Within DFT-r2SCAN, CsLi2BS3 (Pnma) is found to have a C44 of 11.5 GPa, a C55 of 17.7 GPa and a C66 of 13.6 GPa.

Within DFT-r2SCAN, LuPt (Pnma) is found to have a C11 of 136 GPa, a C12 of 111 GPa, a C13 of 84.0 GPa, a C22 of 178 GPa, a C23 of 124 GPa and a C33 of 175 GPa.

Within DFT-r2SCAN, BaRhIn2 (Cmcm) is found to have a C44 of 29.4 GPa, a C55 of 48.3 GPa and a C66 of 24.3 GPa.

Within r2SCAN+rVV10, CaGa2Te4 (Cccm) is found to have a C11 of 79.3 GPa, a C12 of 16.8 GPa, a C13 of 15.0 GPa, a C22 of 55.3 GPa, a C23 of 13.5 GPa and a C33 of 58.5 GPa.

Within DFT-r2SCAN, MnFe2AlC (C2/m) is found to have a C44 of 74.1 GPa, a C55 of 78.0 GPa, a C66 of 116 GPa, a C15 of 5.7 GPa, a C25 of 3.8 GPa and a C35 of 8.7 GPa.

Within r2SCAN+rVV10, Zr2Te (C2/m) is found to have a C11 of 128 GPa, a C12 of 50.7 GPa, a C13 of 39.1 GPa, a C22 of 112 GPa, a C23 of 59.4 GPa and a C33 of 136 GPa.

Within DFT-r2SCAN, Rh6Pt (C2/m) is found to have a C11 of 478 GPa, a C12 of 205 GPa, a C13 of 161 GPa, a C22 of 440 GPa, a C23 of 204 GPa and a C33 of 479 GPa.

Ni2CuB (C2/m) was studied in DFT-r2SCAN, where its C11 equals 361 GPa, its C12 equals 166 GPa, its C13 equals 143 GPa, its C22 equals 238 GPa, its C23 equals 197 GPa and its C33 equals 282 GPa.

Within DFT-r2SCAN, Ca2LaSbN (P4/mmm) is found to have a C11 of 119 GPa, a C12 of 42.1 GPa, a C13 of 36.2 GPa, a C33 of 146 GPa, a C44 of 40.5 GPa and a C66 of 59.3 GPa.

La5Sb4Te (Immm) was studied in r2SCAN+rVV10, where its C44 equals 20.7 GPa, its C55 equals 63.8 GPa and its C66 equals 20.9 GPa.

Within r2SCAN+rVV10, C8H8Ag2N4O5S (P-1) is found to have a C24 of -0.6 GPa, a C25 of 5.3 GPa, a C26 of -2.4 GPa, a C34 of -22.3 GPa, a C35 of 38.0 GPa and a C36 of -10.2 GPa.

Sr3BiGaO6 (P21/c) was studied in DFT-r2SCAN, where its C44 equals 50.7 GPa, its C55 equals 53.4 GPa, its C66 equals 42.3 GPa, its C15 equals 1.8 GPa, its C25 equals 1.5 GPa and its C35 equals 2.4 GPa.